With ensemble Monte Carlo (on r2SCAN's valleys corrected by HSE06), we obtain for ZnInAlSe4 (I-4) a drop in electron drift velocity from its peak to its value at twice the peak field of 23 %, a peak electron drift velocity of 1.52 10⁷ cm/s, an E-field to attain 90% of max. electron velocity of 34 kV/cm, an electron mobility parallel to the electric field (Monte Carlo) of 500 cm²/(V s), a threshold field E_th for peak electron velocity of 47 kV/cm and an electron ⟨E⟩ at 20 kV/cm of 0.058 eV.